First-principles data

formula, symmetry, method, mean Bader charge (La) [e], mean Bader charge (Fe) [e], mean Bader charge (Rh) [e], mean Bader charge (P) [e]
LaFeRhP2, I-4m2, r2SCAN, 1.58, 0.47, -0.43, -0.81